DFT results

crystal	symmetry	method	result
WReB8	P-6m2, #187	r²SCAN	cell volume (10 atoms) 81.20 Å³; volume per atom 8.120 Å³
NaAsTe2	C2	r²SCAN+rVV10	cell volume 481.0 Å³; number of atoms in the cell 16; volume per atom 30.06 Å³